DFT results

Ca4SiI2Br2 (P-42m, No. 111) by PBE -> unit cell volume (Z = 1) 355.3 Å³
L12 TiNi3 by r2SCAN -> unit-cell volume (Z = 1) 45.56 Å³
SnPbInI7 (Cm, No. 8) by r2SCAN -> unit cell volume 806.8 Å³, number of atoms in the cell 20
Hg3Cd2S5 (R3m, No. 160) by Stillinger-Weber (force field) -> unit cell volume (hexagonal axes) 750.4 Å³, number of formula units Z 3
HfSi2GeSe8 (Cmm2, No. 35) by MACE-MPA-0 (machine-learned potential) -> cell volume 566.5 Å³, number of atoms in the cell 24
Y(OH)2F (P-1, No. 2) by r2SCAN+rVV10 -> cell volume (Z = 2) 116.6 Å³, volume per atom 9.720 Å³
BaPt4 (R-3m, No. 166) by r2SCAN -> unit cell volume (hexagonal axes) 1778 Å³, number of formula units Z 18
TiAu2Zn (P4/mmm, No. 123) by MACE-MPA-0 (machine-learned potential) -> unit-cell volume 66.80 Å³, number of formula units Z 1, volume per atom 16.70 Å³